Simulation summary

ZrTiSi2O8 (I-4) by r²SCAN => unit cell volume 224.6 Å³, number of formula units Z 2
GaB2Al3As6 (P31m) by PBEsol => unit-cell volume 233.7 Å³, number of formula units Z 1
HgCd6S7 (R3m) by PET-OMAD-S+D3(BJ) (machine-learned potential) => unit cell volume (hexagonal axes, 42 atoms) 1012 Å³, volume per atom 24.10 Å³
rubidium hexaiodotellurate (Fm-3m) by optB88-vdW => cell volume V 1573 Å³, number of formula units Z 4
Al (Fm-3m) by RPBE => unit cell volume 66.97 Å³, number of atoms in the cell 4, volume per atom 16.74 Å³
Al8Au3Ni (Pm-3m) by PET-OMat-S (machine-learned potential) => unit cell volume (12 atoms) 212.3 Å³
ThNCl (R-3m) by r²SCAN => cell volume (hexagonal axes, 18 atoms) 412.9 Å³
PbAg2S3 (Cmc21) by r²SCAN => cell volume 611.9 Å³, number of atoms in the cell 24